r2SCAN predicts that tetragonal NiNbSi2 (P4/nmm, tetragonal) has a Nb 4d partial density of states at the Fermi level per eV per Nb atom of 0.67, a Ni 3d partial density of states at the Fermi level per eV per Ni atom of 0.42 and a Si 3p partial density of states at the Fermi level per eV per Si atom of 0.097.
r2SCAN predicts that rhombohedral Al8TaSc3 (R3m, rhombohedral) has a Sc 3d partial density of states at the Fermi level per eV per Sc atom of 0.72, a Ta 5d partial density of states at the Fermi level per eV per Ta atom of 0.84 and an Al 3p partial density of states at the Fermi level per eV per Al atom of 0.11.
r2SCAN predicts that monoclinic Ga3Mo4Ti2C3 (C2/c, monoclinic) has a Ti 3d partial density of states at the Fermi level per eV per Ti atom of 0.57, a Mo 4d partial density of states at the Fermi level per eV per Mo atom of 0.82, a Ga 4s partial density of states at the Fermi level per eV per Ga atom of 0.041, a Ga 4p partial density of states at the Fermi level per eV per Ga atom of 0.13 and a C 2p partial density of states at the Fermi level per eV per C atom of 0.080.
r2SCAN predicts that triclinic Mo2Ag4O9 (P-1, triclinic) has an Ag 4d partial density of states at the Fermi level per eV per Ag atom of 0.53, a Mo 4d partial density of states at the Fermi level per eV per Mo atom of 0.044 and an O 2p partial density of states at the Fermi level per eV per O atom of 0.24.
r2SCAN gives tetragonal BiPd5Mg2 (I4/mmm, tetragonal) a Pd 4d partial density of states at the Fermi level per eV per Pd atom of 0.23, a Bi 6s partial density of states at the Fermi level per eV per Bi atom of 0.092 and a Bi 6p partial density of states at the Fermi level per eV per Bi atom of 0.60.
r2SCAN predicts that Pt2AgAu4 (P1) has a Pt 5d partial density of states at the Fermi level per eV per Pt atom of 0.60, an Ag 4d partial density of states at the Fermi level per eV per Ag atom of 0.054 and an Au 5d partial density of states at the Fermi level per eV per Au atom of 0.094.
r2SCAN+rVV10 gives orthorhombic La2SiAs (Cmcm, orthorhombic) a La 5d partial density of states at the Fermi level per eV per La atom of 0.68, a La 4f partial density of states at the Fermi level per eV per La atom of 0.051, a Si 3p partial density of states at the Fermi level per eV per Si atom of 0.18, an As 4s partial density of states at the Fermi level per eV per As atom of 0.002 and an As 4p partial density of states at the Fermi level per eV per As atom of 0.052.
r2SCAN gives orthorhombic VMnTlSe3 (Cmcm, orthorhombic) a Tl 6s partial density of states at the Fermi level per eV per Tl atom of 0.024, a Tl 6p partial density of states at the Fermi level per eV per Tl atom of 0.024, a Mn 3d partial density of states at the Fermi level per eV per Mn atom of 0.18, a V 3d partial density of states at the Fermi level per eV per V atom of 0.45 and a Se 4p partial density of states at the Fermi level per eV per Se atom of 0.20.
r2SCAN predicts that tetragonal NdB2C2 (P4/mbm, tetragonal) has a Nd 5d partial density of states at the Fermi level per eV per Nd atom of 0.54, a B 2p partial density of states at the Fermi level per eV per B atom of 0.11 and a C 2p partial density of states at the Fermi level per eV per C atom of 0.065.
r2SCAN gives monoclinic Pt3PdBa9 (P2_1/m, monoclinic) a Ba 5d partial density of states at the Fermi level per eV per Ba atom of 0.65, a Pd 4d partial density of states at the Fermi level per eV per Pd atom of 0.069 and a Pt 5d partial density of states at the Fermi level per eV per Pt atom of 0.051.
r2SCAN predicts that orthorhombic Ga5Au3Ca2 (Ibam, orthorhombic) has a Ca 3d partial density of states at the Fermi level per eV per Ca atom of 0.35, an Au 5d partial density of states at the Fermi level per eV per Au atom of 0.10, a Ga 4s partial density of states at the Fermi level per eV per Ga atom of 0.053 and a Ga 4p partial density of states at the Fermi level per eV per Ga atom of 0.42.
r2SCAN predicts that PdPt2In4 (R-3m) has a Pd 4d partial density of states at the Fermi level per eV per Pd atom of 0.19, a Pt 5d partial density of states at the Fermi level per eV per Pt atom of 0.25, an In 5s partial density of states at the Fermi level per eV per In atom of 0.11 and an In 5p partial density of states at the Fermi level per eV per In atom of 0.46.
r2SCAN predicts that cubic Al2NiTi3O (Fd-3m, cubic) has a Ti 3d partial density of states at the Fermi level per eV per Ti atom of 0.91, a Ni 3d partial density of states at the Fermi level per eV per Ni atom of 0.47, an Al 3p partial density of states at the Fermi level per eV per Al atom of 0.11 and an O 2p partial density of states at the Fermi level per eV per O atom of 0.053.
r2SCAN predicts that BaCa2Ga2Al3 (P63/mmc) has a Ba 5d partial density of states at the Fermi level per eV per Ba atom of 0.17, a Ca 3d partial density of states at the Fermi level per eV per Ca atom of 0.36, a Ga 4s partial density of states at the Fermi level per eV per Ga atom of 0.016, a Ga 4p partial density of states at the Fermi level per eV per Ga atom of 0.33 and an Al 3p partial density of states at the Fermi level per eV per Al atom of 0.22.
r2SCAN gives ThMoB4 (Cmmm) a Th 6d partial density of states at the Fermi level per eV per Th atom of 0.28, a Th 5f partial density of states at the Fermi level per eV per Th atom of 0.30, a Mo 4d partial density of states at the Fermi level per eV per Mo atom of 0.91 and a B 2p partial density of states at the Fermi level per eV per B atom of 0.10.
r2SCAN predicts that monoclinic Ni3Y2Si2 (C2/m, monoclinic) has an Y 4d partial density of states at the Fermi level per eV per Y atom of 0.84, a Ni 3d partial density of states at the Fermi level per eV per Ni atom of 0.53 and a Si 3p partial density of states at the Fermi level per eV per Si atom of 0.38.
r2SCAN gives rhombohedral Y8As3NSe4 (R-3m, rhombohedral) an Y 4d partial density of states at the Fermi level per eV per Y atom of 0.58, an As 4s partial density of states at the Fermi level per eV per As atom of 0.004, an As 4p partial density of states at the Fermi level per eV per As atom of 0.073, a N 2p partial density of states at the Fermi level per eV per N atom of 0.047 and a Se 4p partial density of states at the Fermi level per eV per Se atom of 0.074.
r2SCAN+U gives CoIrO4 (Cmmm) a Co 3d partial density of states at the Fermi level per eV per Co atom of 0.22, an Ir 5d partial density of states at the Fermi level per eV per Ir atom of 0.51 and an O 2p partial density of states at the Fermi level per eV per O atom of 0.19.
r2SCAN predicts that cubic ReZnRa2O6 (Fm-3m, cubic) has a Ra 6d partial density of states at the Fermi level per eV per Ra atom of 0.086, a Zn 3d partial density of states at the Fermi level per eV per Zn atom of 0.006, a Re 5d partial density of states at the Fermi level per eV per Re atom of 2.10 and an O 2p partial density of states at the Fermi level per eV per O atom of 0.25.
r2SCAN gives tetragonal GaCa4P (P4/mmm, tetragonal) a Ca 3d partial density of states at the Fermi level per eV per Ca atom of 0.21, a Ga 4s partial density of states at the Fermi level per eV per Ga atom of 0.016, a Ga 4p partial density of states at the Fermi level per eV per Ga atom of 0.82 and a P 3p partial density of states at the Fermi level per eV per P atom of 0.016.
r2SCAN gives tetragonal AuRh2Ti (P4/mmm, tetragonal) a Ti 3d partial density of states at the Fermi level per eV per Ti atom of 0.24, a Rh 4d partial density of states at the Fermi level per eV per Rh atom of 0.90 and an Au 5d partial density of states at the Fermi level per eV per Au atom of 0.30.
r2SCAN gives MoRu3 (Pmm2) a Mo 4d partial density of states at the Fermi level per eV per Mo atom of 0.71 and a Ru 4d partial density of states at the Fermi level per eV per Ru atom of 0.87.
r2SCAN predicts that orthorhombic Sn4PtPd5 (Immm, orthorhombic) has a Pd 4d partial density of states at the Fermi level per eV per Pd atom of 0.16, a Pt 5d partial density of states at the Fermi level per eV per Pt atom of 0.16, a Sn 5s partial density of states at the Fermi level per eV per Sn atom of 0.049 and a Sn 5p partial density of states at the Fermi level per eV per Sn atom of 0.33.
r2SCAN predicts that tetragonal GaPt2MgCa (I-4m2, tetragonal) has a Ca 3d partial density of states at the Fermi level per eV per Ca atom of 0.25, a Pt 5d partial density of states at the Fermi level per eV per Pt atom of 0.21, a Ga 4s partial density of states at the Fermi level per eV per Ga atom of 0.080 and a Ga 4p partial density of states at the Fermi level per eV per Ga atom of 0.51.